Computed values

DFT (r2SCAN) predicts that the (001) surface of CoPtSi2 in P21 (4.7 Å film) has an avg. NN distance r_NN of 2.326 Å, a film thickness t from the outermost nuclear positions of 2.868 Å and a shortest nearest-neighbor distance of 2.291 Å. DFT (r2SCAN) gives Mg2PtGa3 in P63/mmc a zz component of the Mg electric-field-gradient tensor in its principal axis system of 0.45 ×10²¹ V/m², an electric field gradient asymmetry η at the magnesium nucleus of 0.00, a Mg quadrupolar coupling constant C_Q (absolute value) of 2.18 MHz, a maximum magnesium nuclear quadrupole resonance (NQR) frequency of 0.654 MHz, a zz component of the Ga electric-field-gradient tensor in its principal axis system of -3.79 ×10²¹ V/m² and an electric field gradient asymmetry η at the gallium nucleus of 0.46. r²SCAN+U gives monoclinic Ca1 Mn3 O14 P4 in P21/c a VB effective density of states at 300 K of 8.8e+20 cm^-3, a splitting between the top valence band and the next same-spin band of 0.00 eV and a separation of the valence-band edges of the two spin channels of 0.08 eV. r²SCAN+rVV10 gives monoclinic C2 F1 K1 O4 Sn1 in P21/c a K a-axis RMS displacement at 298 K of 0.151 Å, a root-mean-square displacement of potassium atoms along b at 298 K of 0.141 Å, a K c-axis RMS displacement at 298 K of 0.136 Å, a Sn a-axis RMS displacement at 298 K of 0.132 Å, a root-mean-square displacement of tin atoms along b at 298 K of 0.118 Å and a Sn c-axis RMS displacement at 298 K of 0.151 Å. r²SCAN+U predicts that monoclinic Fe2 O7 P1 V1 in Cm has a m_h* along b of 3.7 m_0, an effective hole mass along a direction 2° from the a axis of 5.3 m_0 and a hole effective mass at 2° from the normal to the ab plane of 36 m_0. DFT (r2SCAN) gives a neutral Ge vacancy in Cs2GeSe4 in P-1 (28-atom cell, from the pure elements) a formation enthalpy of 2.06 eV. r²SCAN+U gives CaNiSi2O6 clinopyroxene (T = 600 K) a wavenumber below which vibrational modes carry 50% of the heat current of 93 cm-1 and a wavenumber below which vibrational modes carry 90% of the heat current of 366 cm-1. r²SCAN with HSE06 band edges gives interstitial Cu in CuNbO3 in P21/c (in the growth that favours it most) an E_form (E_F at midgap) of 2.08 eV.